Crystal & Space group & System & Theory & Remark & Result \\
\hline
Zn$_5$Pt$_3$ & Cmmm & - & MACE-MPA-0 (machine-learned potential) & - & min. optical phonon freq. at Γ (imag. as negative) 53.20 cm⁻¹ \\
BaAsSe$_3$ & P2$_1$/c & point defect Br$_{\mathrm{Se}}$, reduced coordinates (0.13, 0.19, 0.95), position 4e & DFT-HSE06 & further charges may be stable & trap level E$_t$ − E$_v$ (+/−) 1.24 eV; trap depth E$_c$ − E$_t$ (+/−) 1.17 eV \\
Ag$_2$Sr$_4$N & I4/mmm & - & DFT-r2SCAN & - & silver electric field gradient (V$_{zz}$) 3.01 ×10²¹ V/m²; Ag quadrupolar asymmetry parameter η$_Q$ 0.00; nitrogen electric field gradient (V$_{zz}$) 1.17 ×10²¹ V/m²; N quadrupolar asymmetry parameter η$_Q$ 0.00; absolute value of eQV_zz/h at the nitrogen nucleus 0.581 MHz; highest ν$_{NQR}$(N) 0.435 MHz \\
BiPd$_8$Ca$_3$ & R3m & - & DFT-r2SCAN & - & CIELAB lightness L* 79; a* (CIELAB colour) 1; b* value 4; C*$_{ab}$ 4 \\
CoBaAsO$_6$ & P312 & lattice parameters set to BaRhAsO$_6$ values & PBEsol+SOC & - & highest spin magnetic moment among all atomic sites 1.236 μ_B; maximum absolute site-resolved orbital moment m$_{orb}$ 0.042 μ_B \\
CuAl2-type Ta2Ni & I4/mcm & - & EAM (force field) & - & min. optical phonon freq. at Γ (imag. as negative) 75.55 cm⁻¹ \\
Al(111)/ZrSi(111) interface & - & - & r2SCAN+rVV10 & - & separation work 2.23 J/m²; effective work of adhesion min(W$_{sep}$, 2γ_metal) 2.06 J/m²; contact angle 0 degrees; equilibrium interface separation d$_{eq}$ 1.49 Å \\
Cu$_2$Mg$_3$Ca & P6/mmm & - & DFT-r2SCAN & - & n(Cu 3d) per atom summed over filled states 9.9; centre of gravity of the occupied Cu 3d states with respect to the Fermi energy -3.03 eV \\
Al$_2$Ni$_2$Si & P3m1 & - & DFT-r2SCAN & - & E$_{form}$ -0.60 eV atom⁻¹ \\
PdNiY & Imma & - & DFT-r2SCAN & - & mean Bader charge on yttrium atoms 1.57 e; mean Bader charge on nickel atoms -0.54 e; mean Bader charge on palladium atoms -1.04 e \\
TlSe-type GaInTe$_2$ & - & - & HSEsol & - & calculated energy gap between occupied and unoccupied states 0.037 eV \\
Pd$_8$GeBi$_2$ & Immm & - & DFT-r2SCAN & - & PDOS(E$_F$) of palladium 4d orbitals per eV per atom of Pd 0.29; PDOS(E$_F$) of germanium 4s orbitals per eV per atom of Ge 0.068; PDOS(E$_F$) of germanium 4p orbitals per eV per atom of Ge 0.30; PDOS(E$_F$) of bismuth 6s orbitals per eV per atom of Bi 0.073; PDOS(E$_F$) of bismuth 6p orbitals per eV per atom of Bi 0.52 \\
BaKP & F$\bar{4}$3m & - & DFT (LDA) & - & mean atomic volume 34.3 A^3/atom \\
AgZn2AlO4 & I-42m & (102) surface & DFT-r2SCAN & - & surface energy γ 1.24 J/m² \\
Th$_3$Ce$_5$N$_8$ & R$\bar{3}$m & - & DFT-r2SCAN & - & unsigned on-site spin magnetic moment (Ce, w/ SOC) 0.73 μ_B; spin contribution to the total magnetic moment with SOC 4.84 μB per formula unit \\
CuCa$_2$N & Cmcm & - & DFT-r2SCAN & - & interband ε$_2$ at 3 eV 6.2; interband ε$_2$ at 5 eV 3.6 \\